First-principles data

| Crystal | Space group | Theory | Result |
|---|---|---|---|
| monoclinic Y3Cu4Ga2 intermetallic | C2/m, no. 12 | DFT (r2SCAN) | shear modulus 36.5 GPa; Young's modulus 95.8 GPa; Poisson ratio 0.31; density 6.50 g/cm³; hydrostatic bulk modulus 81.8 GPa; universal anisotropy index 0.42 |
| orthorhombic SnIn2Pt2PdY3 | Amm2, no. 38 | DFT (r2SCAN) | shear modulus 45.8 GPa; Young's modulus 120 GPa; Poisson ratio 0.31; density 9.50 g/cm³; hydrostatic bulk modulus 108 GPa; universal anisotropy index 0.92 |
| Fe4Co3 | R-3m | DFT (r2SCAN) | shear modulus 107 GPa; Young's modulus 273 GPa |
| tetragonal Ga2Cu2Ni2TiHf | P-4m2, no. 115 | DFT (r2SCAN) | shear modulus 54.3 GPa; Young's modulus 147 GPa; Poisson ratio 0.35; density 9.44 g/cm³; hydrostatic bulk modulus 166 GPa; universal anisotropy index 2.2 |